Calculated properties

LAK gives GeSnSSe [P4/mmm] a volume of the unit cell of 102.1 Å³ and a number of formula units Z of 1.

r²SCAN gives Lu4O5 [I4/m] a cell volume V (18 atoms) of 242.8 Å³.

PET-OMat-S (machine-learned potential) gives InGaO3 [R-3] a volume of the unit cell (hexagonal axes, Z = 6) of 348.7 Å³.

HSE predicts that VGe2W3 [P4/mmm] has a unit cell volume of 89.15 Å³ and a number of formula units Z of 1.

SevenNet-0 (machine-learned potential) gives AlGa2PO7 [Cm] a volume of the unit cell (Z = 2) of 244.6 Å³.

GGA-PBE predicts that ZnBeS2 [I-42d] has a conventional cell volume (16 atoms) of 273.3 Å³ and a volume per atom of 17.08 Å³.

r²SCAN gives BaSrO2 [Fd-3m] a cell volume V of 1227 Å³ and a number of formula units Z of 16.

GGA-PBEsol predicts that Cu3ISn2N [R3m] has a unit cell volume (hexagonal axes, Z = 3) of 400.8 Å³.

r2SCAN+D3(BJ)-ATM gives RhPtZnIn [Pmmm] a unit cell volume of 61.20 Å³, a number of atoms in the cell of 4 and a volume per atom of 15.30 Å³.

LDA predicts that Pb2SeTe [R3m] has a unit cell volume (hexagonal axes) of 367.0 Å³ and a number of formula units Z of 3.

PET-OMAD-S (machine-learned potential) predicts that ScZr2C3 [I4/mmm] has a cell volume of 151.5 Å³ and a number of atoms in the cell of 12.

r2SCAN+D3(BJ) gives Zn2F3I [Cm] a volume of the unit cell of 259.9 Å³ and a number of atoms in the cell of 12.

GGA-PBEsol predicts that Pd3CoB4 [Pm] has a unit cell volume (Z = 1) of 76.99 Å³ and a volume per atom of 9.623 Å³.

GGA-PBE gives CdHgZnTe3 [Cm] a unit-cell volume of 409.0 Å³ and a number of atoms in the cell of 12.

GGA-PBEsol gives sulvanite-type copper vanadium telluride [P-43m] a volume of the conventional unit cell of 195.0 Å³ and a number of atoms in the cell of 8.

r²SCAN predicts that Ba2BiInSe5 [Cmc21] has a cell volume (Z = 4) of 1126 Å³.